Computed values

| crystal | symmetry | method | m*/m_DFT from DMFT | coefficient of the T-linear electronic heat capacity per formula unit in DMFT [mJ/(mol K²)] | largest equal-time local moment along one axis in DMFT [Bohr magnetons] | maximum persistent local magnetic moment along one axis in the paramagnetic state (DMFT) [Bohr magnetons] | DMFT bandgap Eg in the PM phase [eV] |
|---|---|---|---|---|---|---|---|
| Ba2Nb5O9 | P4/mmm, #123 | r2SCAN+DMFT at 600 K, paramagnetic | 1.15 | 7.4 | 1.53 | 0.13 | 0.0 |